DFT results

1. monoclinic Zr$_{4}$NiS$_{8}$ (space group C2/m), neutral interstitial carbon atom, 26 atoms per supercell: GGA-PBEsol N(E) within ~0.4 eV of E$_{F}$ 0.347 states/eV per atom
2. orthoferrite YFO, after r2SCAN+U structural relaxation: HSE06 (remark: on the structure from r²SCAN+U, of the electrons alone, at long wavelengths) refraction index 2.23, refractive index anisotropy (Δn) 0.0512; vs lab value: size of the birefringence 0.034 (single crystal, n_a - n_b, light along c, wavelengths 1100-1800 nm; later compensator data somewhat smaller, polarization rotation spectrum)
3. orthorhombic lead pyroantimonate (space group Ima2), absolute temperature 600 K: r²SCAN cutoff frequency for 50% of the phonon heat transport in 100 nm grains 103 1/cm, cutoff frequency for 90% of the phonon heat transport in 100 nm grains 563 1/cm
4. hexagonal BaYZn$_{3}$GaO$_{7}$(11$\bar{2}$0) (space group P6$_{3}$mc), terminated by half a layer of Zn$_{2}$O$_{4}$ over BaYZnGaO$_{3}$: r²SCAN outward relaxation of surface Zn atoms relative to the slab center -0.29 Å